First-principles data

- LiYAlPN4 in I-4: r2SCAN+U, at the excited state's structure depth of Ce³⁺'s 5d level below the conduction band 1.11 eV